First-principles data

Li2PbO2 (space group Pmn21); DFT (r2SCAN); cell volume: 276.6 Å³; number of formula units Z: 4